DFT results

crystal, space group, functional, remark, result
Mn4Ti2Ge3C3, C2/c, r2SCAN, -, energy above hull (E_hull) 102 meV per atom; crystal binding energy relative to isolated atoms 5.06 eV per atom; D(EF) 0.28 per eV per atom; unenhanced Sommerfeld coefficient γ 7.9 mJ/(mol K²); crystallographic density Dx 6.43 g/cm^3
ScY3La3Se8, R-3m, r²SCAN+rVV10, -, energy above hull (E_hull) 22 meV per atom; crystal binding energy relative to isolated atoms 5.60 eV per atom; D(EF) 0.45 per eV per atom; unenhanced Sommerfeld coefficient γ 15.9 mJ/(mol K²); crystallographic density Dx 5.62 g/cm^3
AgRu2P4O14, P-1, r2SCAN, -, energy above hull (E_hull) 0.0 meV per atom; crystal binding energy relative to isolated atoms 5.13 eV per atom; D(EF) 0.15 per eV per atom; unenhanced Sommerfeld coefficient γ 7.6 mJ/(mol K²); crystallographic density Dx 4.23 g/cm^3
Cu2BiBa2S5, C2/m, r2SCAN, -, energy above hull (E_hull) 5 meV per atom; crystal binding energy relative to isolated atoms 4.09 eV per atom; D(EF) 0.45 per eV per atom; unenhanced Sommerfeld coefficient γ 10.6 mJ/(mol K²); crystallographic density Dx 5.41 g/cm^3; DFT+SOC formation energy -1.163 eV per atom
Ni2Mg3Y3, C2/m, r2SCAN, -, energy above hull (E_hull) 56 meV per atom; crystal binding energy relative to isolated atoms 3.54 eV per atom; D(EF) 0.80 per eV per atom; unenhanced Sommerfeld coefficient γ 15.12 mJ/(mol K²); crystallographic density Dx 4.14 g/cm^3
Hf4SnC2Bi, P-6m2, r2SCAN, -, energy above hull (E_hull) 38 meV per atom; crystal binding energy relative to isolated atoms 6.51 eV per atom; D(EF) 0.38 per eV per atom; unenhanced Sommerfeld coefficient γ 7.28 mJ/(mol K²); crystallographic density Dx 12.46 g/cm^3; DFT+SOC formation energy -0.729 eV per atom
Ca2Pt4GaSi3, P-4m2, r2SCAN, -, energy above hull (E_hull) 5 meV per atom; crystal binding energy relative to isolated atoms 5.38 eV per atom; D(EF) 0.46 per eV per atom; unenhanced Sommerfeld coefficient γ 10.9 mJ/(mol K²); crystallographic density Dx 9.53 g/cm^3; DFT+SOC formation energy -0.990 eV per atom
SbTeSe4, P2/m, r²SCAN+rVV10, -, energy above hull (E_hull) 39 meV per atom; crystal binding energy relative to isolated atoms 2.77 eV per atom; D(EF) 0.38 per eV per atom; unenhanced Sommerfeld coefficient γ 5.40 mJ/(mol K²); crystallographic density Dx 5.79 g/cm^3; DFT+SOC formation energy -0.079 eV per atom
Ca2MgPd4Ga3, P-4m2, r2SCAN, -, energy above hull (E_hull) 16 meV per atom; crystal binding energy relative to isolated atoms 3.83 eV per atom; D(EF) 0.41 per eV per atom; unenhanced Sommerfeld coefficient γ 9.6 mJ/(mol K²); crystallographic density Dx 6.46 g/cm^3
PtRhB, Fdd2, r2SCAN, -, energy above hull (E_hull) 31 meV per atom; crystal binding energy relative to isolated atoms 6.11 eV per atom; D(EF) 0.47 per eV per atom; unenhanced Sommerfeld coefficient γ 3.30 mJ/(mol K²); crystallographic density Dx 13.97 g/cm^3; DFT+SOC formation energy -0.327 eV per atom
La2Mg4PtCu, Amm2, r2SCAN, -, energy above hull (E_hull) 0.0 meV per atom; crystal binding energy relative to isolated atoms 3.50 eV per atom; D(EF) 0.50 per eV per atom; unenhanced Sommerfeld coefficient γ 9.36 mJ/(mol K²); crystallographic density Dx 5.61 g/cm^3; DFT+SOC formation energy -0.455 eV per atom
SnScO2, R-3m, r2SCAN, -, energy above hull (E_hull) 124 meV per atom; crystal binding energy relative to isolated atoms 5.88 eV per atom; D(EF) 0.10 per eV per atom; unenhanced Sommerfeld coefficient γ 0.96 mJ/(mol K²); crystallographic density Dx 5.46 g/cm^3; DFT+SOC formation energy -2.633 eV per atom
LaYAl2, Amm2, r2SCAN, -, energy above hull (E_hull) 49 meV per atom; crystal binding energy relative to isolated atoms 4.23 eV per atom; D(EF) 0.70 per eV per atom; unenhanced Sommerfeld coefficient γ 6.56 mJ/(mol K²); crystallographic density Dx 4.19 g/cm^3
OsSr3K3O8, R-3m, r2SCAN, -, energy above hull (E_hull) 69 meV per atom; crystal binding energy relative to isolated atoms 4.66 eV per atom; D(EF) 0.16 per eV per atom; unenhanced Sommerfeld coefficient γ 5.5 mJ/(mol K²); crystallographic density Dx 4.25 g/cm^3; DFT+SOC formation energy -2.080 eV per atom
IrErSi, Pnma, r2SCAN, 4f levels left out, energy above hull (E_hull) 0.0 meV per atom; D(EF) 0.31 per eV per atom; unenhanced Sommerfeld coefficient γ 2.22 mJ/(mol K²); crystallographic density Dx 12.3 g/cm^3; DFT+SOC formation energy -1.190 eV per atom
Ir5Rh2La12, C2/m, r2SCAN, -, energy above hull (E_hull) 67 meV per atom; crystal binding energy relative to isolated atoms 5.57 eV per atom; D(EF) 0.78 per eV per atom; unenhanced Sommerfeld coefficient γ 35.0 mJ/(mol K²); crystallographic density Dx 8.09 g/cm^3; DFT+SOC formation energy -0.622 eV per atom
Ga4ZnRh, I4/mcm, r2SCAN, -, energy above hull (E_hull) 29 meV per atom; crystal binding energy relative to isolated atoms 3.33 eV per atom; D(EF) 0.38 per eV per atom; unenhanced Sommerfeld coefficient γ 5.40 mJ/(mol K²); crystallographic density Dx 7.63 g/cm^3
Sn6Au3Ba2, P-62m, r2SCAN, -, energy above hull (E_hull) 74 meV per atom; crystal binding energy relative to isolated atoms 3.55 eV per atom; D(EF) 0.33 per eV per atom; unenhanced Sommerfeld coefficient γ 8.6 mJ/(mol K²); crystallographic density Dx 8.50 g/cm^3; DFT+SOC formation energy -0.478 eV per atom
La4CSeS2, P2/m, r²SCAN+rVV10, -, energy above hull (E_hull) 38 meV per atom; crystal binding energy relative to isolated atoms 6.04 eV per atom; D(EF) 0.33 per eV per atom; unenhanced Sommerfeld coefficient γ 6.24 mJ/(mol K²); crystallographic density Dx 5.87 g/cm^3
Sr4ScTi3O12, Im-3m, r2SCAN, -, energy above hull (E_hull) 31 meV per atom; crystal binding energy relative to isolated atoms 6.32 eV per atom; D(EF) 0.28 per eV per atom; unenhanced Sommerfeld coefficient γ 13.4 mJ/(mol K²); crystallographic density Dx 4.90 g/cm^3
CaIrSi, P4/nmm, r2SCAN, -, energy above hull (E_hull) 34 meV per atom; crystal binding energy relative to isolated atoms 5.50 eV per atom; D(EF) 0.47 per eV per atom; unenhanced Sommerfeld coefficient γ 3.33 mJ/(mol K²); crystallographic density Dx 7.33 g/cm^3; DFT+SOC formation energy -0.857 eV per atom
ZrNiS2, Pnma, r2SCAN, -, energy above hull (E_hull) 11 meV per atom; crystal binding energy relative to isolated atoms 5.43 eV per atom; D(EF) 0.018 per eV per atom; unenhanced Sommerfeld coefficient γ 0.16 mJ/(mol K²); crystallographic density Dx 5.17 g/cm^3
Au3Rh2Ba8, C2/m, r2SCAN, -, energy above hull (E_hull) 29 meV per atom; crystal binding energy relative to isolated atoms 3.34 eV per atom; D(EF) 0.59 per eV per atom; unenhanced Sommerfeld coefficient γ 18.1 mJ/(mol K²); crystallographic density Dx 5.68 g/cm^3; DFT+SOC formation energy -0.451 eV per atom
Au4CuPd2, C2/m, r2SCAN, -, energy above hull (E_hull) 12 meV per atom; crystal binding energy relative to isolated atoms 3.79 eV per atom; D(EF) 0.27 per eV per atom; unenhanced Sommerfeld coefficient γ 4.55 mJ/(mol K²); crystallographic density Dx 15.84 g/cm^3; DFT+SOC formation energy -0.111 eV per atom
Zn6Pd5Ca3, Pmmn, r2SCAN, -, energy above hull (E_hull) 37 meV per atom; crystal binding energy relative to isolated atoms 3.13 eV per atom; D(EF) 0.39 per eV per atom; unenhanced Sommerfeld coefficient γ 12.7 mJ/(mol K²); crystallographic density Dx 6.88 g/cm^3
HfGeSi, Cmcm, r2SCAN, -, energy above hull (E_hull) 61 meV per atom; crystal binding energy relative to isolated atoms 5.48 eV per atom; D(EF) 0.23 per eV per atom; unenhanced Sommerfeld coefficient γ 1.65 mJ/(mol K²); crystallographic density Dx 9.07 g/cm^3; DFT+SOC formation energy -0.509 eV per atom
Al2NiTi, P4/mmm, r2SCAN, -, energy above hull (E_hull) 97 meV per atom; crystal binding energy relative to isolated atoms 4.63 eV per atom; D(EF) 0.45 per eV per atom; unenhanced Sommerfeld coefficient γ 4.24 mJ/(mol K²); crystallographic density Dx 4.76 g/cm^3
LaYIn2, Pmmm, r2SCAN, -, energy above hull (E_hull) 11 meV per atom; crystal binding energy relative to isolated atoms 3.85 eV per atom; D(EF) 0.54 per eV per atom; unenhanced Sommerfeld coefficient γ 5.12 mJ/(mol K²); crystallographic density Dx 6.65 g/cm^3
Ba6Sn2NF, Fm-3m, r²SCAN+rVV10, -, energy above hull (E_hull) 0.0 meV per atom; crystal binding energy relative to isolated atoms 3.95 eV per atom; D(EF) 0.02 per eV per atom; unenhanced Sommerfeld coefficient γ 0.5 mJ/(mol K²); crystallographic density Dx 5.48 g/cm^3; DFT+SOC formation energy -1.351 eV per atom
CrMo2Nb, F-43m, r2SCAN, -, energy above hull (E_hull) 148 meV per atom; crystal binding energy relative to isolated atoms 5.23 eV per atom; D(EF) 0.46 per eV per atom; unenhanced Sommerfeld coefficient γ 4.32 mJ/(mol K²); crystallographic density Dx 9.17 g/cm^3
CuRhNiTi, Pmmm, r2SCAN, -, energy above hull (E_hull) 23 meV per atom; crystal binding energy relative to isolated atoms 5.16 eV per atom; D(EF) 0.21 per eV per atom; unenhanced Sommerfeld coefficient γ 1.96 mJ/(mol K²); crystallographic density Dx 9.00 g/cm^3
SnZnMg, F-43m, r2SCAN, -, energy above hull (E_hull) 23 meV per atom; crystal binding energy relative to isolated atoms 2.27 eV per atom; D(EF) 0.19 per eV per atom; unenhanced Sommerfeld coefficient γ 1.35 mJ/(mol K²); crystallographic density Dx 5.34 g/cm^3; DFT+SOC formation energy -0.124 eV per atom